Simulation summary

iron niobium sulfide (FeNbS4) (P-6m2) was studied in rev-vdW-DF2, where its cell volume V equals 105.5 Å³, its number of atoms in the cell equals 6 and its volume per atom equals 17.58 Å³. Within DFT (PBEsol), In2Ta3HSe6 (P63/mcm) is found to have a volume of the unit cell of 516.5 Å³ and a number of formula units Z of 2. Ti2MoGe2Si4 (C222) was studied in PET-OMAD-S (machine-learned potential), where its conventional cell volume (Z = 2) equals 254.4 Å³. LiGaO2 (Pna21) was studied in HSE06 hybrid DFT, where its cell volume V equals 172.5 Å³ and its number of formula units Z equals 4. calcium iridium platinum silicide (CaIrPtSi2) (I-4m2) was studied in MS1, where its unit cell volume (Z = 2) equals 166.3 Å³ and its volume per atom equals 16.63 Å³. Within r2SCAN meta-GGA, lanthanum nickel silicide (La2Ni3Si) (Fmmm) is found to have a unit cell volume (48 atoms) of 949.9 Å³. Within r2SCAN meta-GGA, BeAl2S4 (I-4) is found to have a volume of the unit cell (Z = 2) of 267.8 Å³. Within r2SCAN meta-GGA, the Mg-Zr-Zn compound MgZrZn (P4/nmm) is found to have a volume of the unit cell (Z = 2) of 117.0 Å³ and a volume per atom of 19.51 Å³. Pd2AuCuSn4 (P312) was studied in r2SCAN+SOC, where its conventional cell volume equals 487.4 Å³ and its number of formula units Z equals 3. Within rev-vdW-DF2, strontium gold germanide (SrAu2Ge2) (I4/mmm) is found to have a cell volume V of 227.9 Å³ and a number of formula units Z of 2. Within SevenNet-0 (machine-learned potential), PbZnTe2 (I4/mcm) is found to have a conventional cell volume (Z = 4) of 474.7 Å³. Within Stillinger-Weber (force field), HgZn4S2Te3 (R3m) is found to have a unit-cell volume (hexagonal axes) of 770.6 Å³, a number of formula units Z of 3 and a volume per atom of 25.69 Å³. zirconium molybdenum germanide (ZrMo3Ge2) (I4mm) was studied in PET-MAD-S 1.6 (machine-learned potential) (remark: doubtful: it relaxed to a cell whose proportions differ from the given one's by over 8%), where its cell volume V equals 197.7 Å³, its number of atoms in the cell equals 12 and its volume per atom equals 16.48 Å³. Within PET-OMat-S+D3(BJ) (machine-learned potential), indium gallium aluminum nitride (In3Ga2AlN6) (P3m1) is found to have a unit cell volume of 160.7 Å³ and a number of atoms in the cell of 12. Within revTPSS, cadmium lead mercury selenide (CdPbHg6Se8) (Pm) is found to have a volume of the conventional unit cell of 496.0 Å³, a number of formula units Z of 1 and a volume per atom of 31.00 Å³. Tl2HSeBr (P21/m) was studied in DFT (PBEsol), where its cell volume V (10 atoms) equals 262.8 Å³ and its volume per atom equals 26.28 Å³. tantalum niobium oxide (TaNbO4) (P21) was studied in r2SCAN meta-GGA, where its unit cell volume equals 140.3 Å³ and its number of atoms in the cell equals 12. Within DFT (PBE), the Cs-Na-Au compound CsNaAu2 (P4/mmm) is found to have a cell volume V of 123.5 Å³ and a number of atoms in the cell of 4. Within TM, cesium indium oxide (CsInO2) (R-3m) is found to have a unit cell volume (hexagonal axes) of 204.1 Å³ and a number of formula units Z of 3. Within PET-OMAD-S+D3(BJ) (machine-learned potential), BiS2 (bismuth disulfide) (C2/m) is found to have a unit cell volume (24 atoms) of 521.8 Å³. hafnium titanium tantalum silicide (HfTiTa2Si8) (P2) was studied in DFT (PBEsol), where its conventional cell volume equals 174.4 Å³ and its number of atoms in the cell equals 12. Mn2CrHf2N5 (C2/m) was studied in r2SCAN meta-GGA, where its unit-cell volume (Z = 2) equals 216.4 Å³ and its volume per atom equals 10.82 Å³. potassium chromium silver antimonide (K36CrAg17Sb18) (P-1) was studied in r2SCAN meta-GGA, where its cell volume equals 2469 Å³, its number of atoms in the cell equals 72 and its volume per atom equals 34.29 Å³. α-strontium pyrovanadate was studied in r2SCAN meta-GGA, where its cell volume V (44 atoms) equals 639.8 Å³. PdPtHg2 (Cmcm) was studied in r2SCAN meta-GGA, where its unit-cell volume (16 atoms) equals 293.8 Å³ and its volume per atom equals 18.36 Å³. Within r2SCAN+rVV10, the Ba-Ni-Pd compound Ba8NiPd2 (C2/m) is found to have a unit cell volume (22 atoms) of 1035 Å³ and a volume per atom of 47.06 Å³. Within r2SCAN meta-GGA, strontium nickel phosphide (SrNi4P3) (P4/mmm) is found to have a volume of the unit cell of 119.7 Å³, a number of formula units Z of 1 and a volume per atom of 14.96 Å³. Within DFT (PBEsol), AlInN2 (R-3m) is found to have a unit cell volume (hexagonal axes) of 125.1 Å³, a number of formula units Z of 3 and a volume per atom of 10.42 Å³. YSc3HfZrO10 (Cm) was studied in r2SCAN meta-GGA, where its volume of the unit cell equals 448.7 Å³, its number of atoms in the cell equals 32 and its volume per atom equals 14.02 Å³. cesium lithium zinc selenide (CsLiZnSe2) (I-4m2) was studied in PET-OMAD-S (machine-learned potential), where its unit cell volume equals 248.0 Å³, its number of formula units Z equals 2 and its volume per atom equals 24.80 Å³. Within DFT (PBE), LaScSb2O6 (R3m) is found to have a cell volume (hexagonal axes, Z = 3) of 552.6 Å³. Within DFT (PBEsol), CuCl (Fm-3m) is found to have a volume of the conventional unit cell of 125.3 Å³ and a number of atoms in the cell of 8.